Computed values

According to SOGGA11, GeSi11 (P31m) has a cell volume V of 241.0 Å³ and a number of atoms in the cell of 12.
According to DFT (r2SCAN), CaNiSb (I41md, no. 109) has a cell volume V of 271.8 Å³ and a number of formula units Z of 4.
At the DFT (r2SCAN) level, In2RhV5 (P-4m2, no. 115) shows a cell volume V of 120.3 Å³ and a number of atoms in the cell of 8.
According to DFT (r2SCAN), LaSnTa (P4/nmm, no. 129) has a cell volume V of 159.1 Å³ and a number of atoms in the cell of 6.
According to DFT (r2SCAN), Ba5Pt2Ge (I4/mcm) has a cell volume V (32 atoms) of 1121 Å³.
According to rev-vdW-DF2, InN2Sc (Amm2, no. 38) has a cell volume V of 294.3 Å³ and a number of formula units Z of 6.
At the DFT-PBE level, AuI (F-43m) shows a cell volume V (Z = 4) of 282.4 Å³.
According to DFT (r2SCAN), N3Nb2V (P-62m, no. 189) has a cell volume V of 122.1 Å³, a number of atoms in the cell of 12 and a volume per atom of 10.18 Å³.
At the DFT-PBEsol level, HfO4W (P21, no. 4) shows a cell volume V (12 atoms) of 129.1 Å³ and a volume per atom of 10.76 Å³.
According to DFT (r2SCAN), As2Sb2TiZr3 (P-6m2, no. 187) has a cell volume V of 345.7 Å³ and a number of atoms in the cell of 16.
At the PET-OMat-S (machine-learned potential) level, Co3CuNi4 (P2/m, no. 10) shows a cell volume V of 87.43 Å³ and a number of formula units Z of 1.
According to DFT-PBEsol, LiSe2Tm (R-3m, no. 166) has a cell volume V (hexagonal axes) of 261.4 Å³ and a number of atoms in the cell of 12.
At the DFT (r2SCAN) level, AlGe3Pd4Y2 (P-4m2, no. 115) shows a cell volume V of 181.8 Å³ and a number of atoms in the cell of 10.
At the DFT (LDA) level, C2MoSi (P-4m2, no. 115) shows a cell volume V (Z = 1) of 46.20 Å³.
At the SCAN level, BeZn2CdSe4 (P-42m) shows a cell volume V (8 atoms) of 179.2 Å³.
At the hybrid DFT (HSE06) level, VW (R-3m, no. 166) shows a cell volume V (hexagonal axes) of 89.52 Å³, a number of atoms in the cell of 6 and a volume per atom of 14.92 Å³.
At the optB86b-vdW level, CHf3N2 (Immm, no. 71) shows a cell volume V (12 atoms) of 141.9 Å³.
According to PET-OMat-S (machine-learned potential), Mg2Rh (P-3m1) has a cell volume V of 100.2 Å³ and a number of atoms in the cell of 6.
At the EAM (force field) level, Al3Cu2Pt (P-3m1, no. 164) shows a cell volume V of 82.50 Å³, a number of atoms in the cell of 6 and a volume per atom of 13.75 Å³.
At the DFT-PBEsol level, Ca2GeO10PbZr2 (P1, no. 1) shows a cell volume V of 216.5 Å³ and a number of atoms in the cell of 16.
At the MACE-MPA-0 (machine-learned potential) level, CaHfO3 (Cmcm) shows a cell volume V of 254.2 Å³ and a number of formula units Z of 4.
At the MS1 level, MgPd2Ga (Fm-3m) shows a cell volume V of 235.8 Å³, a number of formula units Z of 4 and a volume per atom of 14.74 Å³.
At the hybrid DFT (HSE06) level, gallium antimonide shows a cell volume V (Z = 4) of 231.5 Å³.
At the DFT (r2SCAN) level, Ba2Cu3 (R-3m, no. 166) shows a cell volume V (hexagonal axes, 15 atoms) of 431.1 Å³.
At the r²SCANh level, AcLa3N2Te3 (Cm, no. 8) shows a cell volume V of 519.3 Å³ and a number of formula units Z of 2.
At the DFT (r2SCAN) level, HfPt5Zn4 (P4/mmm) shows a cell volume V (Z = 1) of 149.2 Å³.
At the r²SCAN+rVV10 level, Te5Zr2 (P21/m, no. 11) shows a cell volume V of 432.7 Å³ and a number of formula units Z of 2.
According to r²SCAN+rVV10, 2H-WS2 (P63/mmc) has a cell volume V of 108.7 Å³, a number of formula units Z of 2 and a volume per atom of 18.12 Å³.
At the GFN1-xTB (tight binding) level, C2Ge7Si3 (P3m1, no. 156) shows a cell volume V of 236.5 Å³, a number of atoms in the cell of 12 and a volume per atom of 19.71 Å³.
According to r²SCAN+rVV10, Hf2PS2 (R-3m, no. 166) has a cell volume V (hexagonal axes) of 306.1 Å³ and a number of formula units Z of 3.
According to r²SCAN+U, Na2MgGeO4 (P2/c) has a cell volume V of 163.4 Å³, a number of formula units Z of 2 and a volume per atom of 10.21 Å³.
At the DFT (r2SCAN) level, ClCs3In6 (Pm-3m, no. 221) shows a cell volume V (Z = 1) of 383.3 Å³ and a volume per atom of 38.33 Å³.